tetragonal Hf4PbSiAs6 (space group I-42m, no. 121) by DFT-PBEsol => cell volume (24 atoms) 456.3 Å³
orthorhombic Ca2Pd2Mg (space group Immm, no. 71) by DFT (LDA) => cell volume (10 atoms) 211.6 Å³
tetragonal VCu2 (space group I4/mmm, no. 139) by r²SCAN+D3(BJ)-ATM => cell volume 71.27 Å³, number of formula units Z 2, volume per atom 11.88 Å³
monoclinic Cu7In3 (space group C2, no. 5) by PET-OMat-S (machine-learned potential) => cell volume (20 atoms) 298.9 Å³
trigonal Hf2TiS3Se3 (space group P3m1, no. 156) by r²SCAN+D3(BJ) => cell volume 204.5 Å³, number of atoms in the cell 9, volume per atom 22.72 Å³
LaZr3N5 (space group C2/m) by DFT (r2SCAN) => cell volume (36 atoms) 489.6 Å³
HfVAs (space group Pnma) by DFT (r2SCAN) => cell volume (12 atoms) 193.8 Å³, volume per atom 16.15 Å³
cubic LiGa (space group Fd-3m, no. 227) by SevenNet-0 (machine-learned potential) => cell volume (16 atoms) 246.3 Å³
orthorhombic MoW3 (space group Immm, no. 71) by hybrid DFT (HSE06) => cell volume (8 atoms) 125.8 Å³
tetragonal CaRe2P2 (space group I4/mmm, no. 139) by DFT (r2SCAN) => cell volume (Z = 2) 166.8 Å³
TaSi31 (space group Cm) by DFT (r2SCAN) => cell volume (Z = 2) 1308 Å³
trigonal Cd3ZnS3Te (space group P3m1, no. 156) by Stillinger-Weber (force field) => cell volume (8 atoms) 202.9 Å³
rhombohedral W2CSi (space group R-3m, no. 166) by revPBE => cell volume (hexagonal axes) 156.2 Å³, number of formula units Z 3
bcc antimony by r²SCAN+rVV10 => cell volume (2 atoms) 53.02 Å³
tetragonal NiIr2Cu (space group P4mm, no. 99) by DFT (r2SCAN) => cell volume (Z = 1) 50.80 Å³, volume per atom 12.70 Å³
rhombohedral MnCo3 (space group R-3m, no. 166) by MEAM (force field) => cell volume (hexagonal axes) 134.2 Å³, number of atoms in the cell 12
scheelite gadolinium vanadate by hybrid DFT (HSE06) => cell volume (24 atoms) 292.5 Å³, volume per atom 12.19 Å³
orthorhombic MgCo2O3 (space group Cmc2_1, no. 36) by r²SCAN+U => cell volume 286.1 Å³, number of atoms in the cell 24, volume per atom 11.92 Å³
cubic MgTiCuZn (space group F-43m, no. 216) by hybrid DFT (HSE06) => cell volume 245.3 Å³, number of atoms in the cell 16
tetragonal Fe2Co3Pt3 (space group P-4m2, no. 115) by SevenNet-0 (machine-learned potential) => cell volume (Z = 1) 104.7 Å³
WCu (space group P4/nmm) by PET-MAD-S 1.6 (machine-learned potential) => cell volume (Z = 2) 56.43 Å³
tetragonal Sr2TiMoO6 (space group I4/m, no. 87) by r²SCAN+U => cell volume 247.6 Å³, number of formula units Z 2
monoclinic Sc4TeS5 (space group C2, no. 5) by DFT (r2SCAN) => cell volume 452.2 Å³, number of formula units Z 2
tetragonal IrCoSi (space group P4/nmm, no. 129) by DFT-PBEsol => cell volume 72.67 Å³, number of formula units Z 2, volume per atom 12.11 Å³
1T-vanadium diselenide (space group P-3m1, no. 164) by DFT (LDA) (remark: doubtful) => cell volume (3 atoms) 54.39 Å³, volume per atom 18.13 Å³
monoclinic NaC2O2 (space group C2/m, no. 12) by DFT (r2SCAN) => cell volume 246.9 Å³, number of atoms in the cell 20
tetragonal Ta2RhAu (space group P4/mmm, no. 123) by DFT-PBEsol => cell volume 64.01 Å³, number of atoms in the cell 4
rhombohedral NaClF2 (space group R-3m, no. 166) by PBEsol+D3 => cell volume (hexagonal axes) 181.9 Å³, number of atoms in the cell 12
hexagonal Ba4Nd4Zn3PtO15 (space group P6_3mc, no. 186) by r²SCAN+rVV10 => cell volume (Z = 2) 801.9 Å³
SrTlO2Br (space group P21/m) by PET-OMat-S (machine-learned potential) => cell volume 256.8 Å³, number of atoms in the cell 10
LaY (space group R-3m) by DFT-PBEsol => cell volume (hexagonal axes) 193.8 Å³, number of atoms in the cell 6
cubic Nb3TiO8 (space group P-43m, no. 215) by DFT-PBEsol => cell volume 122.2 Å³, number of formula units Z 1